Calculated properties

r2SCAN+rVV10 with HSE06 band edges gives the V_Ga defect in As2BaGa2 [P21/c, no. 14] (site 4e at 0.44 0.01 0.76) a 0–0 transition energy for hole capture starting from charge state -3 of 1.03 eV, an E_rel (h⁺ capture at q = -3) of 0.31 eV, a ⟨ħω⟩ (h⁺ capture, initial q = -3) of 14 meV, a lower bound on the HR factor for hole capture at charge -3 of 21.8, a ΔEb (classical, nonradiative hole capture, q = -3) of 0.41 eV and a photoluminescence peak energy for radiative recombination of a valence-band hole with the defect in charge state -3 of 0.72 eV.
DFT-HSE06 predicts that IrNiCu [I4mm] has a DOS within ~0.2 eV of EF of 0.706 states/eV per atom, a ⟨vF⟩ of 3.883 10⁵ m/s, a G_Hill of 85.88 GPa, a polycrystalline Young's modulus (Hill) of 227.6 GPa, a single-crystal elastic constant C11 of 358.2 GPa and a single-crystal elastic constant C12 of 169.8 GPa.
DFT-r2SCAN predicts that B2FeNi8 [C2/m, no. 12] has a net magnetic moment μ of 0.00 μB per atom.
DFT-PBEsol gives CsGeI2Br [Pmmm] a V/N of 37.4 Å^3/atom.
r2SCAN+rVV10 with HSE06 band edges predicts that Cmce Ba5Sb4(100) on P63/mmc BN(0001) has a ΔEv (film relative to the substrate) of 2.66 eV and a ΔEc (film relative to the substrate) of -2.15 eV.
DFT-r2SCAN gives ZrAgInGa [Pmmm] an In 5p electron count per atom (filled states) of 2.2, an indium 5p band centre (filled states only, Fermi level at zero) of -3.39 eV, a Ga 4s electron count per atom (filled states) of 1.2, a gallium 4s band centre (filled states only, Fermi level at zero) of -6.33 eV, a Ga 4p electron count per atom (filled states) of 2.3 and a gallium 4p band centre (filled states only, Fermi level at zero) of -2.94 eV.
r2SCAN+rVV10 gives SrIn2Se2S2 [Cccm] an ω_max of 349 cm^-1, a mean vibrational frequency of 155 cm^-1, a Debye temperature ΘD based on the mean phonon frequency ⟨ω⟩ of 297 K, a width of the largest phonon bandgap of 34 cm^-1, a zero-point energy of 28.8 meV per atom and a constant-volume specific heat capacity at 298 K of 0.305 J/g·K.
r2SCAN+U gives CaV(CO3)2 [R-3] a vibrational free energy at 50 K of 104 meV per atom, a vibrational free energy at 100 K of 103 meV per atom, a vibrational free energy at 200 K of 96 meV per atom, a vibrational free energy at 298 K of 83 meV per atom, a vibrational free energy at 600 K of 11 meV per atom and a vibrational free energy at 1000 K of -132 meV per atom.
DFT-r2SCAN predicts that La2RhAu [Amm2] has a product of resistivity and electron mean free path along the least favourable axis of 21.8 ×10⁻¹⁶ Ω m².
r2SCAN+U gives Ag5Cr2F12 [C2/m, no. 12] an rms vibrational amplitude of F in the a direction at 298 K of 0.148 Å, an RMS atomic displacement (F, b axis, 298 K) of 0.130 Å and an rms vibrational amplitude of fluorine in the c direction at 298 K of 0.177 Å.
DFT-r2SCAN predicts that CaMgAg4 [F-43m] has an average partial charge on calcium by Bader partitioning of 1.38 e, an average partial charge on magnesium by Bader partitioning of 1.29 e and an average partial charge on silver by Bader partitioning of -0.67 e.
DFT-r2SCAN gives PtSmSn [P-62m, no. 189] a DOS at EF of 0.29 per eV per atom.
DFT-PBEsol predicts that ordered Mg0.4Cd0.6Se [I-4m2, no. 119] has a wavenumber of the lowest-lying optical phonon at the Brillouin zone centre (negative if imaginary) of 34.66 cm^-1.
PET-OMat-S+D3(BJ) (machine-learned potential) gives ordered SbTeI0.75Cl0.25 [Cm, no. 8] (remark: without LO-TO splitting) a maximum zone-center phonon frequency (no LO-TO splitting) of 193 cm^-1.
PBEsol+DMFT at 600 K, paramagnetic gives Al3VO6 [R3] (double counting: following, bands: pbesol, kelvin: 600) a DMFT band gap in the paramagnetic phase of 1.79 eV, a largest long-lived local moment along one axis in paramagnetic DMFT of 1.96 Bohr magnetons and a maximum instantaneous local moment along a single axis (DMFT) of 2.15 Bohr magnetons.
DFT-r2SCAN predicts that PtSi (platinum monosilicide) [I4/mcm, no. 140] has a median phonon energy weighted by contribution to the resistivity at 77 K of 9.1 meV.